DFT results

Q: What does r²SCAN give for FeGeHf (space group P6̄2m, no. 189)?
A: The ρ_calc is 10.91 g cm⁻³, the formation energy ΔEcp relative to the most competing phases is 21 meV per atom and the E_coh per atom is 5.51 eV atom⁻¹.

Q: What does r²SCAN give for MnSe₃Th (space group Cmcm, no. 63)?
A: The E_f is -1.59 eV atom⁻¹.

Q: What does r2SCAN+rVV10 give for CaPb₃Te₄ (space group Pm3̄m, no. 221)?
A: The G is 26 GPa and the Young's modulus is 64 GPa.

Q: What does r²SCAN give for the FeGe₃La (100) surface (space group I4mm, no. 107) (outermost layer FeGe3La, subsurface FeGe3La)?
A: The mean of the two principal surface stresses (tension positive) is 1.8 N/m.

Task: estimate the r²SCAN result for BaSn₄ (space group Cmcm, no. 63).
Answer: volume 30.7 Å³/atom

Task: estimate the r²SCAN result for InMnS₇Y₃ (space group P6₃, no. 173).
Answer: stiffness coefficient c11 98.6 GPa, stiffness coefficient c12 29.6 GPa, stiffness coefficient c13 36.1 GPa, stiffness coefficient c33 104 GPa and stiffness coefficient c44 32.9 GPa

Q: What does r²SCAN give for IrMgPtTi (space group F4̄3m, no. 216)?
A: The intraband plasma frequency is 5.05 eV, the RMS Fermi velocity is 4.88 ×10⁵ m/s and the product of resistivity and mean free path is 9.64 ×10⁻¹⁶ Ω m².

Task: estimate the r2SCAN+rVV10 shifted to the HSE06 gap result for C₅H₄N₂O₇U (space group P2₁/c, no. 14).
Answer: direct absorption onset at α = 1 μm⁻¹ 4.27 eV, calculated onset–gap separation (E_onset − E_gap) 0.05 eV, direct absorption onset at α = 10 μm⁻¹ 4.32 eV, direct optical absorption coefficient α at λ = 589 nm 0.00 per μm and limiting efficiency of a 0.5-micrometre-thick solar cell based on the direct absorption spectrum 0.0 %

Q: What does r²SCAN give for Sr2Ir2GaSi (space group P4mm)?
A: The number of electrons in occupied 5d states per Ir atom is 8.2, the Ir 5d-band center vs. EF (occupied states) is -3.13 eV, the number of electrons in occupied 4s states per Ga atom is 1.4, the Ga 4s-band center vs. EF (occupied states) is -6.78 eV, the number of electrons in occupied 4p states per Ga atom is 2.7 and the Ga 4p-band center vs. EF (occupied states) is -2.72 eV.

Q: What does r2SCAN+U give for BFeHKO₉P₂ (space group P1̄, no. 2)?
A: The calculated rate of change of the minimum vertical gap with the natural logarithm of volume is -2.16 eV, the slope of ln(magnetic moment) vs. ln(volume) is 0.01 and the bulk modulus B is 64.4 GPa.

Task: estimate the r²SCAN result for Ba₅Nb₅O₁₇ (space group Immm, no. 71).
Answer: magnetic moment 0.00 μ_B/atom

Q: What does HSE give for NpS₈Sm₃Tl₃ (space group R3̄m, no. 166) (remark: 4f levels left out)?
A: The calculated band gap Eg is 1.78 eV.